We ran PET-OMat-S (machine-learned potential) on BaAu<sub>2</sub>SnS<sub>4</sub> (#23) and found that its lowest ω<sub>opt</sub>(Γ) (< 0 if imaginary) is 34.23 1/cm. When CoPt<sub>12</sub>Li<sub>3</sub> (#123) is calculated with MACE-MPA-0 (machine-learned potential), the lowest ω<sub>opt</sub>(Γ) (< 0 if imaginary) is 47.18 1/cm.